DFT results

W3Mo4Cr (P4/mmm) | r²SCAN | real permittivity ε′ at 633 nm: 3.4 | imaginary dielectric function ε_2(633 nm): 29
As1 Cr1 Fe1 (F-43m, No. 216) | r²SCAN | real permittivity ε′ at 633 nm: 8.4 | imaginary dielectric function ε_2(633 nm): 19
V5Mo (P-3m1) | r²SCAN | real permittivity ε′ at 633 nm: 0.41 | imaginary dielectric function ε_2(633 nm): 25
Fe6 Pt1 Rh1 (P4/mmm, No. 123) | r²SCAN | real permittivity ε′ at 633 nm: -4.4 | imaginary dielectric function ε_2(633 nm): 21
Sc6As5Te (C2/m) | r²SCAN | real permittivity ε′ at 633 nm: 11 | imaginary dielectric function ε_2(633 nm): 11
Mn6Ga2N (P4/mmm) | r²SCAN | real permittivity ε′ at 633 nm: -0.38 | imaginary dielectric function ε_2(633 nm): 15
As1 La5 Se4 (I4/mmm, No. 139) | r2SCAN+rVV10 | real permittivity ε′ at 633 nm: 1.2 | imaginary dielectric function ε_2(633 nm): 2.9
Ca1 Sc1 Zn2 (P4/mmm, No. 123) | r²SCAN | real permittivity ε′ at 633 nm: 2.2 | imaginary dielectric function ε_2(633 nm): 11
Ga3 Pt1 Sc4 (P4/mmm, No. 123) | r²SCAN | real permittivity ε′ at 633 nm: -2.6 | imaginary dielectric function ε_2(633 nm): 22
Co3 Cr1 Mn4 (P4/mmm, No. 123) | r²SCAN | real permittivity ε′ at 633 nm: 7.9 | imaginary dielectric function ε_2(633 nm): 21
Mg2SnS (R-3m) | r²SCAN | real permittivity ε′ at 633 nm: -2.1 | imaginary dielectric function ε_2(633 nm): 8.8
C1 Hf4 In2 N1 (P-3m1, No. 164) | r²SCAN | real permittivity ε′ at 633 nm: 3.8 | imaginary dielectric function ε_2(633 nm): 19